According to r2SCAN+rVV10, La3SnI3 [I4_132, #214] has a total magnetic moment per formula unit of 0.00 μB.

According to r2SCAN, kotulskite (palladium monotelluride) has a magnetic moment per formula unit of 0.00 μB.

According to r2SCAN, Li2MnSnS4 [Pc, #7] has a net magnetic moment per formula unit of 0.00 μB.

At the r2SCAN level, BiNpO [P4/nmm, #129] shows a net moment of 0.00 μB per formula unit.

At the r2SCAN level, Rh2MnSi [Pmma] shows a magnetic moment of 0.00 μB/formula unit.

At the r2SCAN+rVV10 level, WV3O8 [P2/m, #10] (remark: another spin order may be lower) shows a net magnetic moment of 4.18 μB/formula unit.

According to rev-vdW-DF2, WN2H [P3m1, #156] has a net moment per formula unit of 0.00 μB.

According to TPSS, FeCu3F7 [Cmmm] (remark: doubtful: the cells may be in different spin or electronic states, so their differences needn't come from the stated change; another spin order may be lower) has a net magnetic moment of 6.00 μB per formula unit.

At the r2SCAN level, CuCrO4 [P6422] shows a total spin moment of 0.00 μB/formula unit.

According to r2SCAN+rVV10, Y5Tl2Te2 [Cmce, #64] has a magnetic moment of 3.00 μB per formula unit.

At the r2SCAN level, antiperovskite Co3CuN shows a net magnetic moment of 4.92 μB/formula unit.

At the r2SCAN level, Pb4PtIr3O14 [Pmna, #53] shows a magnetic moment of 0.00 μB per formula unit.

According to r2SCAN+rVV10, CrTa2Re2O15 [C2, #5] has a magnetic moment of 0.00 μB/formula unit.

At the HSE06 level, RuCo3 [P-3m1, #164] (remark: another spin order may be lower) shows a magnetic moment per formula unit of 6.03 μB.

At the PBE+U level, Zn2CrFeO5 [P6_3/mmc, #194] (remark: another spin order may be lower) shows a net moment of 8.00 μB per formula unit.

At the r2SCAN level, PaIr2Ga [Pnma, #62] shows a net moment per formula unit of 0.00 μB.

At the r2SCAN level, Sc4TaFe19P12 [Pm, #6] shows a magnetic moment per formula unit of 3.76 μB.

At the PBE level, SrFeO4 [I41/amd] shows a net magnetic moment of 0.00 μB per formula unit.

According to LDA, FeSnAl [I4mm, #107] (remark: other calculations of this phase find no net moment) has a net magnetic moment of 0.94 μB/formula unit.

According to r2SCAN, Ti2CoRh2CuAl2 [P-4m2, #115] has a net moment of 0.00 μB per formula unit.

At the r2SCAN level, Sm2Rh3Zn [R-3m, #166] (remark: 4f moments left out) shows a magnetic moment of 0.00 μB per formula unit.

At the HSE06 level, Ni3Ga2Ge3O12 [C2/m] shows a total spin moment of 0.00 μB/formula unit.

At the PBEsol level, FeIn2SnO6 [R3, #146] (remark: other calculations of this phase find no net moment) shows a magnetic moment of 4.16 μB/formula unit.

According to r2SCAN, CoPt [Cm] has a net magnetic moment of 2.4 μB/formula unit.

At the rev-vdW-DF2 level, ScGeS3 [R-3] shows a total magnetic moment per formula unit of 0.00 μB.

At the r2SCAN level, cubic mercury(II) fluoride shows a net magnetic moment of 0.00 μB/formula unit.

According to r2SCAN+U, CsCoF4 [P4/mmm] has a net magnetic moment per formula unit of 0.00 μB.

At the r2SCAN+rVV10 level, Sc5SbSe5 [C2/m, #12] shows a net moment of 0.00 μB per formula unit.

According to TM, Fe2IrRh3Pt3 [Cm, #8] (remark: not the ground state) has a total spin moment of 6.92 μB per formula unit.

According to HSE06+D3, Ti2OSe2 [P63/m] (remark: the magnetic order is undecided) has a total spin moment per formula unit of 0.00 μB.

According to TASK, SrCaFe2O4 [I4/mmm, #139] (remark: other calculations of this phase find no net moment) has a magnetic moment per formula unit of 7.74 μB.

At the HSE06 level, Ca4TeO7 [P2_1, #4] shows a net magnetic moment of 0.00 μB per formula unit.